First-principles data

formula; symmetry; system; functional; remark; result
olivine-type MgAl2S4; -; missing Al atom (v_Al), at (0, 0, 0), Wyckoff 4a; r²SCAN with HSE06 band edges; -; "transition level above valence band (-2/-3) 2.26 eV; transition level below conduction band (-2/-3) 1.80 eV"
ferroelectric orthorhombic HfO2; -; native O interstitial (O_i); HSE06; -; "transition level above valence band (0/-2) 2.36 eV; transition level below conduction band (0/-2) 3.73 eV"
CaAl2Si2-type BaCd2As2; #164; K on the Ba site (K_Ba); r²SCAN+rVV10 with HSE06 band edges; -; "transition level above valence band (0/-1) 0.01 eV; transition level below conduction band (0/-1) 0.97 eV"
SrSnV2O8 (strontium tin vanadium oxide); #15; missing vanadium atom (Va_V); DD-RSH-CAM; -; "transition level above valence band (-4/-5) 5.36 eV; transition level below conduction band (-4/-5) 1.53 eV"
ThNF; #166; native Th interstitial (Th_i); HSE06; further charges may be stable; "transition level above valence band (+1/0) 2.47 eV; transition level below conduction band (+1/0) 0.81 eV"
AgCuInGaTe4; #82; Mg on the Ga site (Mg_Ga); r²SCAN+rVV10 with HSE06 band edges; -; "transition level above valence band (0/-1) 0.03 eV; transition level below conduction band (0/-1) 1.08 eV"
ZnGa2O4; Imma; N on O's site, site 8i at 0.24 0.25 1.0; r²SCAN with HSE06 band edges; -; "transition level above valence band (0/-1) 1.81 eV; transition level below conduction band (0/-1) 1.55 eV"
B8 BaO; -; C on the O site (C_O); DD-RSH-CAM; -; "transition level above valence band (+4/+3) 0.10 eV; transition level below conduction band (+4/+3) 4.84 eV; transition level above valence band (+1/0) 2.91 eV; transition level below conduction band (+1/0) 2.03 eV; transition level above valence band (0/-1) 3.73 eV; transition level below conduction band (0/-1) 1.21 eV"